DFT results

Crystal & Symmetry & Case & Theory & α_V/3 (300 K) [ppm/K] & Grüneisen parameter at room temperature & C_P(T = 300 K) [J/(mol K)] & Absolute entropy at 298.15 K [J/(mol K)] & observed \\
\hline
monoclinic Cu₃InGa₂O₆ & C2/m, No. 12 & - & PET-OMAD-S (machine-learned potential) & 6.411 & 0.981 & 238.4 & 268.3 & - \\
lime (calcia) (CaO) & - & at 12 GPa & GGA-PBEsol & 7.285 & 1.352 & 40.66 & 35.08 & CaO (Fm-3m) at ambient pressure: linear thermal expansion coefficient 13.5 10⁻⁶/K (273 to 973 K), Grüneisen parameter 1.31, heat capacity 42 J/(mol K) (single crystal, 298 K); CaO (cubic, Fm-3m) at ambient pressure: standard entropy 40 J/(mol K) \\